First-principles data

- LiCdGaF6 [P-31c]: PBE conventional cell volume 215.5 Å³, number of atoms in the cell 18
- CsCuZrSe3 [Cmcm]: r²SCAN+rVV10 conventional cell volume 632.2 Å³, number of atoms in the cell 24
- lead titanate (PbTiO3) [P21/m]: r²SCAN+SOC conventional cell volume 152.2 Å³, number of atoms in the cell 10
- Eu5Bi2P2 [Cmce]: PBE+U conventional cell volume 1153 Å³, number of atoms in the cell 36
- In8Au5Cs2 [P3m1]: r2SCAN conventional cell volume 443.6 Å³, number of formula units Z 1, volume per atom 29.57 Å³
- VCr3Mg2S8 [R-3m]: r2SCAN conventional cell volume (hexagonal axes, Z = 3) 796.7 Å³
- ThPtSi [P-6m2]: r2SCAN conventional cell volume 63.84 Å³, number of formula units Z 1
- In2Ga6As6BiP [Pm]: PBEsol conventional cell volume (16 atoms) 395.5 Å³, volume per atom 24.72 Å³
- MgCr2O7 [R-3]: r²SCAN+rVV10 conventional cell volume (hexagonal axes, Z = 3) 472.8 Å³
- CuTb2Ge4O12 [P-1]: PBE conventional cell volume 262.4 Å³, number of formula units Z 1, volume per atom 13.81 Å³
- Pb2In7 [P-31m]: PET-OMat-S (machine-learned potential) conventional cell volume 260.5 Å³, number of formula units Z 1
- NiRe4Ta5 [P4/m]: r2SCAN conventional cell volume 317.6 Å³, number of atoms in the cell 20
- ZrPt3S3Se5 [Pm]: r²SCAN+D3(BJ) conventional cell volume (12 atoms) 260.6 Å³, volume per atom 21.72 Å³
- InGe2SbSe5 [P3m1]: optPBE-vdW conventional cell volume 240.1 Å³, number of atoms in the cell 9, volume per atom 26.68 Å³
- CuIr2 [I4/mmm]: PBE conventional cell volume (Z = 2) 83.35 Å³, volume per atom 13.89 Å³
- alpha-InCl [P213]: PBEsol conventional cell volume (64 atoms) 1752 Å³
- Al5Ni2Ti [I4/mmm]: EAM (force field) (remark: doubtful: it relaxed to a cell whose proportions differ from the given one's by over 8%) conventional cell volume (16 atoms) 249.3 Å³
- Sc5As2 [C2/c]: r2SCAN conventional cell volume (28 atoms) 599.2 Å³
- AgCd5 [P4/mmm]: PET-OMat-S (machine-learned potential) conventional cell volume (Z = 1) 129.3 Å³, volume per atom 21.54 Å³
- CaSnTi2O6 [Pmm2]: PBE conventional cell volume (10 atoms) 137.4 Å³
- Ca3EuTi4O12 [Pm]: r2SCAN conventional cell volume 226.2 Å³, number of formula units Z 1
- sodium yttrium oxide (NaYO2) [P63/mmc]: r²SCAN+SOC conventional cell volume (Z = 2) 112.1 Å³, volume per atom 14.01 Å³
- Pd3Co3Zr2 [P63/mmc]: PBE conventional cell volume 237.8 Å³, number of formula units Z 2, volume per atom 14.86 Å³
- orthorhombic strontium zirconate [Pnma]: PBE conventional cell volume 284.5 Å³, number of atoms in the cell 20